[hybrid DFT (HSE06)] NpSb [Fm-3m]: cell volume V = 241.3 Å³, number of atoms in the cell = 8
[DFT (r2SCAN)] Al18Mn8Ni9Ti [C2/m]: cell volume V (72 atoms) = 928.1 Å³
[r2SCANh] As2Ca3In3Mg3SbSi3 [P31m]: volume of the unit cell = 369.3 Å³, number of formula units Z = 1
[DFT (r2SCAN)] Mn2O7Sc2 [Fd-3m]: unit cell volume (Z = 8) = 878.2 Å³
[DFT (PBEsol)] Ga2AlAsSb2 [P3m1]: unit-cell volume = 160.9 Å³, number of formula units Z = 1
[DFT (r2SCAN)] Co2La3Sn7 [Cmmm]: unit cell volume = 593.5 Å³, number of formula units Z = 2
[PET-OMat-S (machine-learned potential)] GaIn3N4 [Pm]: volume of the conventional unit cell = 119.5 Å³, number of atoms in the cell = 8, volume per atom = 14.94 Å³
[DFT (r2SCAN)] Li3RhF6 [R-3]: unit cell volume (hexagonal axes) = 630.0 Å³, number of formula units Z = 6, volume per atom = 10.50 Å³
[DFT (PBE)] NaNbO3 [Pmc21]: unit cell volume (Z = 4) = 246.6 Å³
[hybrid DFT (HSE06)] AsCo4Ni4P3 [I4mm]: conventional cell volume = 266.1 Å³, number of formula units Z = 2
[hybrid DFT (HSE06)] Pd8Sc [I4/mmm]: cell volume (18 atoms) = 275.2 Å³
[EAM (force field)] Ti2W [I4/mmm]: volume of the unit cell = 101.8 Å³, number of formula units Z = 2, volume per atom = 16.97 Å³
[MACE-MPA-0 (machine-learned potential)] Cs2Hg2S5SeY2 [Amm2]: unit cell volume (24 atoms) = 736.2 Å³
[r2SCAN+rVV10] HgCdTe2 [R3m]: unit cell volume (hexagonal axes) = 416.0 Å³, number of atoms in the cell = 12
[PET-MAD-S 1.6 (machine-learned potential)] Al2AsB2PSb2 [Cm]: unit cell volume (Z = 2) = 318.0 Å³
[r2SCAN+rVV10] NiSn2 [Fm-3m]: unit-cell volume (Z = 4) = 237.7 Å³, volume per atom = 19.81 Å³
[hybrid DFT (HSE06)] Al2C [P-3m1]: unit cell volume = 91.47 Å³, number of formula units Z = 2
[DFT (PBEsol)] Ba3W2O9 [R-3m]: cell volume (hexagonal axes, 42 atoms) = 582.7 Å³, volume per atom = 13.87 Å³
[r2SCAN+rVV10] Lu2IrAg [Fm-3m]: cell volume V = 315.5 Å³, number of atoms in the cell = 16
[PET-OMat-S (machine-learned potential)] Al6NiRh3 [Amm2]: unit cell volume (Z = 2) = 275.1 Å³
[DFT (r2SCAN)] Ba2GePd3 [R-3m]: unit cell volume (hexagonal axes) = 397.3 Å³, number of formula units Z = 3
[DFT (PBEsol)] As4In5Sb [I-4]: cell volume V (20 atoms) = 587.7 Å³
[DFT (r2SCAN)] Ba2Sr3Ca6 [Immm]: unit cell volume = 1135 Å³, number of atoms in the cell = 22
[r2SCAN+rVV10] NaMn2SbS [I41md]: unit cell volume (Z = 4) = 458.6 Å³, volume per atom = 22.93 Å³
[optB88-vdW] AlC2Ti3 [P63/mmc]: unit cell volume (Z = 2) = 153.5 Å³
[DFT (r2SCAN)] FeGe3Y3 [C2/m]: cell volume (Z = 4) = 591.1 Å³
[DFT (r2SCAN)] Cu2Ni [P-3m1]: cell volume = 33.12 Å³, number of atoms in the cell = 3
[DFT (PBEsol)] HfIrNiSi2 [Cccm]: cell volume = 284.7 Å³, number of atoms in the cell = 20, volume per atom = 14.24 Å³
[PET-OMat-S (machine-learned potential)] LiMnAs [P4/nmm] (remark: not the ground state): conventional cell volume (6 atoms) = 94.03 Å³
[DFT (PBEsol)] As4BeCdPbSn [I-4]: cell volume (16 atoms) = 404.6 Å³
[PBEsol, at 300 K with vibrations, on the crystal relaxed again in that] CInZr2 MAX phase: cell volume = 144.5 Å³, number of formula units Z = 2
[DFT (r2SCAN)] Cd3HgS3Te [Pmm2]: unit cell volume = 221.9 Å³, number of formula units Z = 1, volume per atom = 27.74 Å³